First-principles data

formula & symmetry & method & intensity reflection coefficient at 450 nm [%] & intensity reflection coefficient at 550 nm [%] & intensity reflection coefficient at 633 nm [%] & intensity reflection coefficient at 650 nm [%] \\
\hline
ScO (scandium(II) oxide) & P63/mmc, No. 194 & DFT-r2SCAN & 43 & 51 & 52 & 53 \\
TiWP2 & Imm2, No. 44 & DFT-r2SCAN & 47 & 51 & 51 & 51 \\
Ca2MgPt3Ge4 & P-4m2, No. 115 & DFT-r2SCAN & 35 & 53 & 61 & 63 \\
Ba2Pt4Sn3As & P-4m2, No. 115 & DFT-r2SCAN & 38 & 56 & 63 & 64 \\
CuAu3Zn8 & Fmmm, No. 69 & DFT-r2SCAN & 67 & 80 & 81 & 81 \\
Rh2FeSi & P4/mmm & DFT-r2SCAN & 47 & 49 & 53 & 54 \\
NbV2S & Cmcm, No. 63 & DFT-r2SCAN & 54 & 57 & 58 & 58 \\
BaMgZn & P21/c, No. 14 & DFT-r2SCAN & 58 & 59 & 65 & 66 \\
AgAu2Zn2 & C2/m & DFT-r2SCAN & 68 & 72 & 78 & 80 \\
Sr2Pt4Sn3As & P-4m2, No. 115 & DFT-r2SCAN & 44 & 58 & 62 & 62 \\
Nb5S4 & I4/m, No. 87 & DFT-r2SCAN & 51 & 51 & 54 & 54 \\
ScGaAl2 & P4/mmm, No. 123 & DFT-r2SCAN & 66 & 65 & 61 & 60 \\